First-principles data

r2SCAN meta-GGA gives chromium carbodiimide (R-3c) an electron effective mass in the ab plane of 8.1 m_0 and a c-axis electron effective mass of 1.1 m_0. r2SCAN+rVV10 gives C20H16Cl2N4O8Pt (P-1) an electron effective mass in a direction tilted 7 degrees from the a axis of 4.6 m_0 and an effective mass of electrons (19° from the normal to the a–c plane) of 9.9 m_0. r2SCAN+U gives Li2CdNiF6 (R3) an electron effective mass in the ab plane of 0.59 m_0 and a c-axis electron effective mass of 0.57 m_0. r2SCAN+rVV10 gives C4H6AgN3 (I-42d) an electron effective mass in the ab plane of 7.7 m_0 and a c-axis electron effective mass of 1.9 m_0. r2SCAN meta-GGA gives Na2SiP2 (Ibam) a conduction-band effective mass along a of 0.57 m_0, an electron effective mass along [010] of 0.74 m_0 and a c-axis electron effective mass of 0.74 m_0. r2SCAN meta-GGA gives lithium disilicate (Pbcn) an electron effective mass along [010] of 0.53 m_0, a conduction-band effective mass along a of 0.55 m_0 and a c-axis electron effective mass of 0.59 m_0. r2SCAN+rVV10 gives C10H9ClN4S (P-1) an effective electron mass at 15° to the [110] direction of 2.9 m_0, an effective electron mass at 14° to the [1−10] direction of 15 m_0 and an electron effective mass along a direction 3° from [001] of 31 m_0. r2SCAN+U gives CuHg2NiF8 (P-1) an effective electron mass at 17° to the [1−10] direction of 0.51 m_0, an effective electron mass at 13° to the [011] direction of 0.61 m_0 and an effective electron mass at 11° to the [11−1] direction of 0.71 m_0. r2SCAN+rVV10 gives Rb3PrNd2S6 (C2/m) a conduction-band effective mass along a of 0.51 m_0, an electron effective mass along [010] of 0.51 m_0 and a conduction-band effective mass normal to the (001) plane of 0.71 m_0. r2SCAN+U gives CeZnB5O10 (P21/c) an electron effective mass along [010] of 14 m_0. r2SCAN+rVV10 predicts that RaGdAgSe3 (Cmcm) has a conduction-band effective mass along a of 0.48 m_0, an electron effective mass along [010] of 0.92 m_0 and a c-axis electron effective mass of 1.1 m_0. r2SCAN+rVV10 gives Cs2PtCl4F2 (I4/mmm) an electron effective mass in the ab plane of 0.60 m_0. r2SCAN meta-GGA predicts that CsIrO4 (I4_1/a) has an electron effective mass in the ab plane of 19 m_0 and a c-axis electron effective mass of 27 m_0. r2SCAN meta-GGA predicts that zinc metagermanate (Pmma) has an electron effective mass along [010] of 0.27 m_0, a c-axis electron effective mass of 0.36 m_0 and a conduction-band effective mass along a of 0.36 m_0. r2SCAN meta-GGA predicts that Na6(PO4)2·H2O (C2/c) has an electron mass 31° off the ab-plane normal of 0.49 m_0, an electron effective mass along [010] of 0.50 m_0 and an electron effective mass in a direction tilted 31 degrees from the a axis of 0.51 m_0. r2SCAN+rVV10 gives Ba3LaInS6 (R-3c) an electron effective mass in the ab plane of 0.61 m_0 and a c-axis electron effective mass of 0.45 m_0. r2SCAN+rVV10 predicts that C3H4CdIN3S (P2_1/c) has an electron effective mass in a direction tilted 8 degrees from the a axis of 1.9 m_0, an electron mass 8° off the ab-plane normal of 4.7 m_0 and an electron effective mass along [010] of 20 m_0. r2SCAN+rVV10 predicts that KPrGeSe4 (P21) has an electron effective mass along [010] of 0.51 m_0, an electron effective mass in a direction tilted 5 degrees from the a axis of 1.8 m_0 and an electron mass 5° off the ab-plane normal of 20 m_0. r2SCAN+U+rVV10 gives TlAg2MoBr8 (P-1) an effective electron mass at 16° to the [1−1−1] direction of 1.2 m_0, an effective electron mass at 14° to the [1−11] direction of 1.7 m_0 and an effective electron mass at 7° to the [110] direction of 6.9 m_0. r2SCAN meta-GGA gives Li3Hg2SbO6 (C2/m) an electron effective mass along [010] of 0.27 m_0, an electron effective mass in a direction tilted 6 degrees from the a axis of 0.33 m_0 and an electron mass 6° off the ab-plane normal of 0.47 m_0.